{"compound": "Bi2ScS4Cl", "space_group": "C2/m", "method": "r²SCAN", "unit cell volume [Å³]": 380.3, "number of atoms in the cell": 16}
{"compound": "Sn3Ge2", "space_group": "P-3", "method": "r²SCAN", "unit cell volume [Å³]": 2417, "number of atoms in the cell": 80}
{"compound": "Ba3MgSi2", "space_group": "Ibam", "method": "r²SCAN", "unit cell volume [Å³]": 833.8, "number of formula units Z": 4}
{"compound": "ordered As2S2Te0.5Se0.5", "space_group": "Imm2", "method": "rev-vdW-DF2", "unit cell volume [Å³]": 526.4, "number of atoms in the cell": 20}
{"compound": "In2BAlAs4", "space_group": "R3m", "method": "HSE06", "unit cell volume (hexagonal axes) [Å³]": 559.0, "number of formula units Z": 3}
{"compound": "AgSc2CSn", "space_group": "P4/mmm", "method": "PET-OMAD-S (machine-learned potential)", "unit cell volume (5 atoms) [Å³]": 87.01, "volume per atom [Å³]": 17.40}
{"compound": "CuAlSeS", "space_group": "I212121", "method": "HSE06", "unit cell volume [Å³]": 323.8, "number of atoms in the cell": 16}
{"compound": "CoFePd3Ni3", "space_group": "P4mm", "method": "PET-OMat-S (machine-learned potential)", "unit cell volume [Å³]": 102.0, "number of atoms in the cell": 8}
{"compound": "Mg2Ag5Ga3", "space_group": "I4/m", "method": "r²SCAN", "unit cell volume [Å³]": 683.2, "number of formula units Z": 4}
{"compound": "BaCd4GeSi2", "space_group": "P4/mmm", "method": "GGA-PBEsol", "unit cell volume [Å³]": 182.9, "number of atoms in the cell": 8}
{"compound": "Ru4IrCu3Al6", "space_group": "Amm2", "method": "r²SCAN", "unit cell volume (Z = 2) [Å³]": 367.6}
{"compound": "TiTa2Fe4IrSn3", "space_group": "I-4m2", "method": "r²SCAN", "unit cell volume [Å³]": 352.9, "number of atoms in the cell": 22}
{"compound": "Cu7Ag2", "space_group": "I4/mmm", "method": "r²SCAN", "unit cell volume (18 atoms) [Å³]": 230.0}
{"compound": "SrCaCuO2Br2", "space_group": "I4mm", "method": "r2SCAN+rVV10", "unit cell volume [Å³]": 263.8, "number of atoms in the cell": 14, "volume per atom [Å³]": 18.84}
{"compound": "Sr2Pd4As3Pb", "space_group": "P-4m2", "method": "r²SCAN", "unit cell volume [Å³]": 211.7, "number of atoms in the cell": 10}
{"compound": "Pt2S3Te", "space_group": "Pm", "method": "r2SCAN+D3(BJ)", "unit cell volume [Å³]": 120.8, "number of formula units Z": 1}
{"compound": "Sr4ZnS5", "space_group": "I4/mmm", "method": "r²SCAN", "unit cell volume (20 atoms) [Å³]": 513.5}
{"compound": "YNiBe2", "space_group": "R-3m", "method": "r²SCAN", "unit cell volume (hexagonal axes) [Å³]": 489.2, "number of atoms in the cell": 36}
{"compound": "AgSb2TeS3", "space_group": "R-3m", "method": "r2SCAN+rVV10", "unit cell volume (hexagonal axes, 42 atoms) [Å³]": 1078, "volume per atom [Å³]": 25.66}
{"compound": "Hg4MgZnSe4Te2", "space_group": "C222", "method": "revPBE0", "unit cell volume (Z = 2) [Å³]": 724.1}
{"compound": "ordered Na0.5Li0.5Y7Si8", "space_group": "Pmm2", "method": "r²SCAN", "unit cell volume (32 atoms) [Å³]": 694.1}
{"compound": "ordered Ga0.75Al0.25As", "space_group": "Cm", "method": "LDA", "unit cell volume [Å³]": 357.3, "number of atoms in the cell": 16, "volume per atom [Å³]": 22.33}
{"compound": "Y2IrSi", "space_group": "Amm2", "method": "r2SCAN+SOC", "unit cell volume [Å³]": 176.0, "number of atoms in the cell": 8}
{"compound": "GeSi3O8", "space_group": "P-4", "method": "GGA-PBEsol", "unit cell volume [Å³]": 183.6, "number of formula units Z": 1, "volume per atom [Å³]": 15.30}
{"compound": "BiO2", "space_group": "C2/c", "method": "SevenNet-l3i5 (machine-learned potential)", "unit cell volume (24 atoms) [Å³]": 356.6}
{"compound": "rock-salt LiCl", "method": "PET-MAD-S 1.6 (machine-learned potential)", "unit cell volume (Z = 4) [Å³]": 134.2}
{"compound": "GaAlCO", "space_group": "P3m1", "method": "PET-OMat-S (machine-learned potential)", "unit cell volume (4 atoms) [Å³]": 49.15, "volume per atom [Å³]": 12.29}
{"compound": "ZnVO3", "space_group": "Pnma", "method": "r2SCAN+U", "unit cell volume (Z = 4) [Å³]": 192.8}
{"compound": "AuCu3", "space_group": "I4/mmm", "method": "r²SCAN", "unit cell volume [Å³]": 104.3, "number of formula units Z": 2}
{"compound": "Ta4Mo3PtC2N4", "space_group": "P-6m2", "method": "GGA-PBEsol", "unit cell volume (Z = 1) [Å³]": 156.9}
{"compound": "PdAu2Ge4", "space_group": "P2/m", "method": "r²SCAN", "unit cell volume [Å³]": 138.3, "number of atoms in the cell": 7}
{"compound": "Ta3As2", "space_group": "P4/m", "method": "GGA-PBEsol", "unit cell volume (20 atoms) [Å³]": 334.6}